Hf3NbO8 (P2/m, #10)
functional: r²SCAN
unit cell volume: 148.9 Å³
number of atoms in the cell: 12

Sr4SiI4 (C2/m, #12)
functional: r2SCAN+rVV10
volume of the unit cell: 1467 Å³
number of formula units Z: 4

PaTc2Al (P4/mmm, #123)
functional: r²SCAN
volume of the conventional unit cell: 67.76 Å³
number of atoms in the cell: 4

chalcopyrite CdGeP2
functional: HISS
conventional cell volume: 353.5 Å³
number of atoms in the cell: 16

CsMnP (P4/nmm, #129)
functional: r²SCAN
volume of the unit cell: 225.8 Å³
number of formula units Z: 2
volume per atom: 37.64 Å³

CoPt14Cu (Amm2, #38)
functional: r²SCAN
volume of the unit cell (Z = 2): 478.4 Å³

C18H28MnN6O2S2 (P-1, #2)
functional: r2SCAN+rVV10
unit-cell volume: 548.3 Å³
number of formula units Z: 1

Bi3CrGeVO12 (P21/m, #11)
functional: r²SCAN
unit cell volume: 542.5 Å³
number of atoms in the cell: 36
volume per atom: 15.07 Å³

HfAgSn2 (P4/mmm, #123)
functional: rMS-RPBEl
unit-cell volume (Z = 1): 83.92 Å³
volume per atom: 20.98 Å³

Pd2AgZn6 (P-62m)
functional: MACE-MPA-0 (machine-learned potential)
unit cell volume: 137.6 Å³
number of formula units Z: 1
volume per atom: 15.29 Å³

Ni2Cd3 (P-3m1, #164)
functional: r2SCAN+rVV10
cell volume: 84.71 Å³
number of atoms in the cell: 5

InBr (Cmcm, #63)
functional: GGA-PBEsol
unit cell volume (8 atoms): 242.1 Å³

Al2SeS (R3m)
functional: PET-OMAD-S+D3(BJ) (machine-learned potential)
unit cell volume (hexagonal axes): 262.0 Å³
number of formula units Z: 3

Au5Ag2 (R-3m, #166)
functional: GGA-PBE
unit cell volume (hexagonal axes): 375.4 Å³
number of atoms in the cell: 21
volume per atom: 17.88 Å³

Tm2Cu2In (P4/mbm, #127)
functional: r²SCAN
unit-cell volume: 200.1 Å³
number of formula units Z: 2
volume per atom: 20.01 Å³

Sr2Bi2O7 (Imma, #74)
functional: r²SCAN
unit cell volume (Z = 4): 666.6 Å³